First-principles data

compound, symmetry, system, theory, result
UBrF2, Cmcm, -, r2SCAN+U, energy above hull 12 meV/atom; density 7.44 g/cm³
SrCd2P2, P-3m1, -, r2SCAN+SOC, undoped conductivity over relaxation time (600 K) 3.6e-05 ×10¹⁸ per Ω m s; undoped conductivity over relaxation time (900 K) 0.0041 ×10¹⁸ per Ω m s
BaInGeH, P3m1, -, vdW-DF3-opt2, volume 23.5 Å³ per atom
Al3Au2PtZrHf2 (102) surface, Amm2, "top layer 2 Au, then 2 Hf", r²SCAN, work function 4.21 eV
barium bismuth vanadium oxide Ba2BiV3O11, P2_1/c, -, r2SCAN shifted to the HSE06 gap, refractive index at long wavelengths 2.04; electronic permittivity 4.18; refractive index at 589 nm 2.10; birefringence at long wavelengths 0.072; birefringence at 589 nm 0.084; Abbe number 24
Ti-Rh-Ga compound Ti6Rh7Ga16, Fm-3m, -, r²SCAN, magnetic moment 0.00 μB per atom
Ti2TaFe3, P4/mmm, -, r²SCAN, elastic constant (C11) 300 GPa; elastic constant (C12) 104 GPa; elastic constant (C13) 87.4 GPa; elastic constant (C33) 316 GPa; elastic constant (C44) 75.3 GPa; elastic constant (C66) 75.7 GPa
Lu-In-Sn compound LuIn2Sn, P4/mmm, -, r²SCAN, volume 24.2 Å³ per atom